| compound | symmetry | method | remark | result |
|---|---|---|---|---|
| Sr₂IrZn₆ | P3̄m1 | r²SCAN | - | interband ε2 at 0.5 eV 103; interband ε2 at 0.75 eV 68; interband ε2 at 1 eV 39; interband ε2 at 1.25 eV 29; interband ε2 at 1.5 eV 22; interband ε2 at 2 eV 17 |
| La₂MgWO₆ | P1̄ | r²SCAN+U | - | zz component of the La electric-field-gradient tensor in its principal axis system -12.5 ×10²¹ V/m²; (Vxx − Vyy)/Vzz at the La site 0.83; magnitude of the La quadrupole coupling constant 62.1 MHz; highest nuclear quadrupole resonance frequency of lanthanum 12.3 MHz; zz component of the Mg electric-field-gradient tensor in its principal axis system 0.71 ×10²¹ V/m²; (Vxx − Vyy)/Vzz at the Mg site 0.63 |
| Nb₂Ru₅ZnB₂ | P4/mbm | r²SCAN | - | mean imaginary part of the interband dielectric function from 800 to 2500 nm 24 |
| C19H15BrN2O | P-1 | HSE06 | - | calculated band gap 2.5 eV |
| Gd₃BiO₄Cl₄ | Amm2 | r²SCAN | - | effective density of states in the valence band at 300 K 2.5e+19 cm^-3; ΔE to next VB (same spin) 0.40 eV; absolute VBM↑–VBM↓ separation 0.09 eV |
| YAsS | P4/nmm | r²SCAN | - | position of the reflectivity dip 480 nm; reflectivity at the dip wavelength 25 % |
| CdPdF₆ | R3̄ | HSE06 | - | calculated smallest valence-to-conduction band separation at the same k-point 4.08 eV; calculated Eg^SOC 4.07 eV |
| Sr₂MgBiSb | Cmc2₁ | r²SCAN+rVV10 shifted to the HSE06 gap | - | calculated energy difference ΔE (absorption onset minus band gap) 0.22 eV; direct absorption onset at α = 10 μm⁻¹ 2.15 eV; α_direct at λ = 589 nm 8.2 per μm; ideal solar cell efficiency η (thickness L = 0.5 μm, direct absorption) 25.4 % |
| LiNbO3-type FeScO₃ | R3c | r²SCAN+U | without LO-TO splitting | ω_max(Γ) 649 cm⁻¹ |
| Au₈Sn₂Ge | C2/m | r²SCAN | - | plasma energy ħω_p 5.33 eV; √⟨v_F²⟩ 8.15 ×10⁵ m/s; product of resistivity and mean free path 15.2 ×10⁻¹⁶ Ω m²; min. plasma freq. 4.62 eV; largest principal plasma frequency 6.20 eV; ρλ along the most favorable axis 12.0 ×10⁻¹⁶ Ω m² |
| 1L-Mo₀.₂₅W₀.₇₅Se₂/1L-ZrSe₂ | - | HSE06 with r²SCAN's spin-orbit shift | - | calculated Eg(bottom layer) 1.075 eV; calculated Eg(top layer) 1.741 eV |
| SbO2(OH) | Fdd2 | r²SCAN | - | r2SCAN Eg w/o SOC 2.16 eV |